According to SevenNet-l3i5 (machine-learned potential), tetragonal SrZnBiF (P4/nmm) has a conventional cell volume of 195.1 Å³ and a number of formula units Z of 2.

According to GGA-PBEsol, half-Heusler TiPtGe (F-43m) has a conventional cell volume of 207.3 Å³, a number of atoms in the cell of 12 and a volume per atom of 17.27 Å³.

According to PET-OMat-S (machine-learned potential), monoclinic Sn2Pb2HgSe5 (Cm) has a conventional cell volume of 568.9 Å³, a number of formula units Z of 2 and a volume per atom of 28.44 Å³.

At the r²SCAN level, orthorhombic Ir6SnGe2B6 (Fmmm) shows a conventional cell volume (Z = 4) of 729.3 Å³.

At the SevenNet-0 (machine-learned potential) level, SrZn2P2 (P-3m1) shows a conventional cell volume of 104.7 Å³ and a number of atoms in the cell of 5.

At the r²SCAN level, monoclinic Tl3AsSe2S (Cm) shows a conventional cell volume of 411.8 Å³ and a number of atoms in the cell of 14.

At the GGA-PBEsol level, HfWN2 (P-6m2) shows a conventional cell volume of 43.21 Å³ and a number of atoms in the cell of 4.

According to GGA-PBE, gamma′-Ni3Ga has a conventional cell volume (Z = 1) of 46.08 Å³.